Computed values

Formula & Symmetry & Theory & Result \\
\hline
Rh5Pt4Ga4 & I4/m, #87 & DFT (r2SCAN) & Fermi-level DOS projected onto Rh 4d orbitals (per eV per Rh atom) 1.41; Fermi-level DOS projected onto Pt 5d orbitals (per eV per Pt atom) 0.63; Fermi-level DOS projected onto Ga 4s orbitals (per eV per Ga atom) 0.055; Fermi-level DOS projected onto Ga 4p orbitals (per eV per Ga atom) 0.13 \\
K2YbCuCl6 & Fm-3m & r2SCAN+rVV10 & Fermi-level DOS projected onto Yb 5d orbitals (per eV per Yb atom) 0.022; Fermi-level DOS projected onto Yb 4f orbitals (per eV per Yb atom) 2.55; Fermi-level DOS projected onto Cu 3d orbitals (per eV per Cu atom) 1.71; Fermi-level DOS projected onto Cl 3p orbitals (per eV per Cl atom) 0.12 \\
Ta6MoCr & I4/mmm, #139 & DFT (r2SCAN) & Fermi-level DOS projected onto Ta 5d orbitals (per eV per Ta atom) 0.79; Fermi-level DOS projected onto Mo 4d orbitals (per eV per Mo atom) 0.56; Fermi-level DOS projected onto Cr 3d orbitals (per eV per Cr atom) 1.31 \\
YPt6Cu6 & Immm, #71 & DFT (r2SCAN) & Fermi-level DOS projected onto Y 4d orbitals (per eV per Y atom) 0.27; Fermi-level DOS projected onto Pt 5d orbitals (per eV per Pt atom) 0.30; Fermi-level DOS projected onto Cu 3d orbitals (per eV per Cu atom) 0.12 \\
NbRu & P4/mmm & DFT (r2SCAN) & Fermi-level DOS projected onto Nb 4d orbitals (per eV per Nb atom) 1.18; Fermi-level DOS projected onto Ru 4d orbitals (per eV per Ru atom) 0.87 \\
ordered ZrAs0.25P0.75 & R-3m, #166 & DFT (r2SCAN) & Fermi-level DOS projected onto Zr 4d orbitals (per eV per Zr atom) 0.71; Fermi-level DOS projected onto As 4s orbitals (per eV per As atom) 0.009; Fermi-level DOS projected onto As 4p orbitals (per eV per As atom) 0.13; Fermi-level DOS projected onto P 3p orbitals (per eV per P atom) 0.095 \\
Tb2AlGe3 & Pnma, #62 & DFT (r2SCAN) & Fermi-level DOS projected onto Tb 5d orbitals (per eV per Tb atom) 0.55; Fermi-level DOS projected onto Al 3p orbitals (per eV per Al atom) 0.14; Fermi-level DOS projected onto Ge 4s orbitals (per eV per Ge atom) 0.026; Fermi-level DOS projected onto Ge 4p orbitals (per eV per Ge atom) 0.23 \\
NdCuIn & P-62m, #189 & DFT (r2SCAN) & Fermi-level DOS projected onto Nd 5d orbitals (per eV per Nd atom) 0.90; Fermi-level DOS projected onto Cu 3d orbitals (per eV per Cu atom) 0.086; Fermi-level DOS projected onto In 5s orbitals (per eV per In atom) 0.023; Fermi-level DOS projected onto In 5p orbitals (per eV per In atom) 0.51 \\
Mg2Rh3Zn & Cmmm, #65 & DFT (r2SCAN) & Fermi-level DOS projected onto Rh 4d orbitals (per eV per Rh atom) 0.66; Fermi-level DOS projected onto Zn 3d orbitals (per eV per Zn atom) 0.027 \\
In2GaSn3 & Cmmm, #65 & DFT (r2SCAN) & Fermi-level DOS projected onto In 5s orbitals (per eV per In atom) 0.14; Fermi-level DOS projected onto In 5p orbitals (per eV per In atom) 0.28; Fermi-level DOS projected onto Ga 4s orbitals (per eV per Ga atom) 0.11; Fermi-level DOS projected onto Ga 4p orbitals (per eV per Ga atom) 0.29; Fermi-level DOS projected onto Sn 5s orbitals (per eV per Sn atom) 0.077; Fermi-level DOS projected onto Sn 5p orbitals (per eV per Sn atom) 0.45 \\
CaCo4Sn12 & Im-3, #204 & DFT (r2SCAN) & Fermi-level DOS projected onto Ca 3d orbitals (per eV per Ca atom) 0.22; Fermi-level DOS projected onto Co 3d orbitals (per eV per Co atom) 0.94; Fermi-level DOS projected onto Sn 5s orbitals (per eV per Sn atom) 0.049; Fermi-level DOS projected onto Sn 5p orbitals (per eV per Sn atom) 0.35 \\
Sr3RhRu2O9 & P-3m1 & DFT (r2SCAN) & Fermi-level DOS projected onto Sr 4d orbitals (per eV per Sr atom) 0.021; Fermi-level DOS projected onto Rh 4d orbitals (per eV per Rh atom) 0.47; Fermi-level DOS projected onto Ru 4d orbitals (per eV per Ru atom) 0.73; Fermi-level DOS projected onto O 2p orbitals (per eV per O atom) 0.088 \\
ZrNiZn2 & Pmmn, #59 & DFT (r2SCAN) & Fermi-level DOS projected onto Zr 4d orbitals (per eV per Zr atom) 1.08; Fermi-level DOS projected onto Ni 3d orbitals (per eV per Ni atom) 0.40; Fermi-level DOS projected onto Zn 3d orbitals (per eV per Zn atom) 0.012 \\
Ba2Ag3Zn4Ga & P-4m2, #115 & DFT (r2SCAN) & Fermi-level DOS projected onto Ba 5d orbitals (per eV per Ba atom) 0.83; Fermi-level DOS projected onto Ag 4d orbitals (per eV per Ag atom) 0.038; Fermi-level DOS projected onto Zn 3d orbitals (per eV per Zn atom) 0.006; Fermi-level DOS projected onto Ga 4s orbitals (per eV per Ga atom) 0.040; Fermi-level DOS projected onto Ga 4p orbitals (per eV per Ga atom) 0.76 \\
Zr6WGa2 & P-62m, #189 & DFT (r2SCAN) & Fermi-level DOS projected onto Zr 4d orbitals (per eV per Zr atom) 0.72; Fermi-level DOS projected onto W 5d orbitals (per eV per W atom) 0.30; Fermi-level DOS projected onto Ga 4s orbitals (per eV per Ga atom) 0.013; Fermi-level DOS projected onto Ga 4p orbitals (per eV per Ga atom) 0.24 \\
RuIr2Sn7 & Fmm2, #42 & DFT (r2SCAN) & Fermi-level DOS projected onto Ru 4d orbitals (per eV per Ru atom) 0.23; Fermi-level DOS projected onto Ir 5d orbitals (per eV per Ir atom) 0.13; Fermi-level DOS projected onto Sn 5s orbitals (per eV per Sn atom) 0.036; Fermi-level DOS projected onto Sn 5p orbitals (per eV per Sn atom) 0.29 \\
Zr2V3Mn & R-3m, #166 & DFT (r2SCAN) & Fermi-level DOS projected onto Zr 4d orbitals (per eV per Zr atom) 0.70; Fermi-level DOS projected onto V 3d orbitals (per eV per V atom) 0.75; Fermi-level DOS projected onto Mn 3d orbitals (per eV per Mn atom) 0.30 \\
Sc3PdGa5 & P-62m, #189 & DFT (r2SCAN) & Fermi-level DOS projected onto Sc 3d orbitals (per eV per Sc atom) 0.52; Fermi-level DOS projected onto Pd 4d orbitals (per eV per Pd atom) 0.080; Fermi-level DOS projected onto Ga 4s orbitals (per eV per Ga atom) 0.010; Fermi-level DOS projected onto Ga 4p orbitals (per eV per Ga atom) 0.11 \\
Ca2MgPtAl3Ge2 & Amm2, #38 & DFT (r2SCAN) & Fermi-level DOS projected onto Ca 3d orbitals (per eV per Ca atom) 0.25; Fermi-level DOS projected onto Pt 5d orbitals (per eV per Pt atom) 0.079; Fermi-level DOS projected onto Al 3p orbitals (per eV per Al atom) 0.28; Fermi-level DOS projected onto Ge 4s orbitals (per eV per Ge atom) 0.010; Fermi-level DOS projected onto Ge 4p orbitals (per eV per Ge atom) 0.40 \\
Ta2VB6 & P6/mmm, #191 & DFT (r2SCAN) & Fermi-level DOS projected onto Ta 5d orbitals (per eV per Ta atom) 0.44; Fermi-level DOS projected onto V 3d orbitals (per eV per V atom) 1.19; Fermi-level DOS projected onto B 2p orbitals (per eV per B atom) 0.078 \\
La7Pt16 & I-42m, #121 & DFT (r2SCAN) & Fermi-level DOS projected onto La 5d orbitals (per eV per La atom) 0.55; Fermi-level DOS projected onto La 4f orbitals (per eV per La atom) 0.070; Fermi-level DOS projected onto Pt 5d orbitals (per eV per Pt atom) 0.36 \\
La8Ag & I4/mmm, #139 & DFT (r2SCAN) & Fermi-level DOS projected onto La 5d orbitals (per eV per La atom) 1.21; Fermi-level DOS projected onto La 4f orbitals (per eV per La atom) 0.14; Fermi-level DOS projected onto Ag 4d orbitals (per eV per Ag atom) 0.086 \\
Ni2RuIr & I-4m2, #119 & DFT (r2SCAN) & Fermi-level DOS projected onto Ni 3d orbitals (per eV per Ni atom) 0.79; Fermi-level DOS projected onto Ru 4d orbitals (per eV per Ru atom) 1.02; Fermi-level DOS projected onto Ir 5d orbitals (per eV per Ir atom) 0.71 \\
EuPdPt & Imma, #74 & DFT (r2SCAN) & Fermi-level DOS projected onto Eu 5d orbitals (per eV per Eu atom) 0.29; Fermi-level DOS projected onto Eu 4f orbitals (per eV per Eu atom) 0.95; Fermi-level DOS projected onto Pd 4d orbitals (per eV per Pd atom) 0.45; Fermi-level DOS projected onto Pt 5d orbitals (per eV per Pt atom) 0.51 \\
La8CoAu2 & C2/m, #12 & DFT (r2SCAN) & Fermi-level DOS projected onto La 5d orbitals (per eV per La atom) 0.99; Fermi-level DOS projected onto La 4f orbitals (per eV per La atom) 0.11; Fermi-level DOS projected onto Co 3d orbitals (per eV per Co atom) 0.27; Fermi-level DOS projected onto Au 5d orbitals (per eV per Au atom) 0.057 \\
La3CO2 & Immm, #71 & DFT (r2SCAN) & Fermi-level DOS projected onto La 5d orbitals (per eV per La atom) 0.37; Fermi-level DOS projected onto La 4f orbitals (per eV per La atom) 0.064; Fermi-level DOS projected onto C 2p orbitals (per eV per C atom) 0.15; Fermi-level DOS projected onto O 2p orbitals (per eV per O atom) 0.026 \\
MgTaRu2 & P4/mmm, #123 & DFT (r2SCAN) & Fermi-level DOS projected onto Ta 5d orbitals (per eV per Ta atom) 0.39; Fermi-level DOS projected onto Ru 4d orbitals (per eV per Ru atom) 0.52 \\
Rh2MnAl & P4/mmm, #123 & DFT (r2SCAN) & Fermi-level DOS projected onto Rh 4d orbitals (per eV per Rh atom) 0.57; Fermi-level DOS projected onto Mn 3d orbitals (per eV per Mn atom) 0.26; Fermi-level DOS projected onto Al 3p orbitals (per eV per Al atom) 0.15 \\
YTa2Fe9 & R-3m & DFT (r2SCAN) & Fermi-level DOS projected onto Y 4d orbitals (per eV per Y atom) 0.24; Fermi-level DOS projected onto Ta 5d orbitals (per eV per Ta atom) 0.74; Fermi-level DOS projected onto Fe 3d orbitals (per eV per Fe atom) 0.35 \\
Mg6PdAg5 & P2/m, #10 & DFT (r2SCAN) & Fermi-level DOS projected onto Pd 4d orbitals (per eV per Pd atom) 0.13; Fermi-level DOS projected onto Ag 4d orbitals (per eV per Ag atom) 0.028 \\
V2Co3Ga2 & R-3m & DFT (r2SCAN) & Fermi-level DOS projected onto V 3d orbitals (per eV per V atom) 0.48; Fermi-level DOS projected onto Co 3d orbitals (per eV per Co atom) 0.32; Fermi-level DOS projected onto Ga 4s orbitals (per eV per Ga atom) 0.012; Fermi-level DOS projected onto Ga 4p orbitals (per eV per Ga atom) 0.19 \\
Pd12CuSn3 & P4/mmm, #123 & DFT (r2SCAN) & Fermi-level DOS projected onto Pd 4d orbitals (per eV per Pd atom) 0.73; Fermi-level DOS projected onto Cu 3d orbitals (per eV per Cu atom) 0.46; Fermi-level DOS projected onto Sn 5s orbitals (per eV per Sn atom) 0.14; Fermi-level DOS projected onto Sn 5p orbitals (per eV per Sn atom) 0.26 \\